Calculated properties

Compound  Space group  Theory  Remark  Result
Al₃₂O₄₇  P1  DFT (r2SCAN)  -  V/N 8.6 Å^3/atom
VIrSi  F4̄3m  DFT (r2SCAN)  -  V/N 15.5 Å^3/atom
Ba4Hf3S10  I4/mmm  r2SCAN + spin-orbit coupling  The undoped crystal's own electrons and holes change the coefficient by 10 μV/K or more up to 10¹⁹ per cm³ at 900 K, and the second set's often at heavier doping and lower temperature too. Those values hang on the gap, and on giving electrons and holes the same relaxation time. r2SCAN usually makes a gap too narrow. HSE06 gives these bands a gap of 1.43 eV  intrinsic a-axis thermopower at 600 K -649 uV/K; intrinsic a-axis thermopower at 900 K -431 uV/K; Seebeck tensor component S_cc at 600 K without doping 932 uV/K; Seebeck tensor component S_cc at 900 K without doping 614 uV/K
Ca₂Zn₇  R3̄m  DFT (r2SCAN)  -  CIELAB lightness L* 84; CIELAB a* 4; CIELAB yellow-blue coordinate b* 0.00; C* (CIELAB color) 4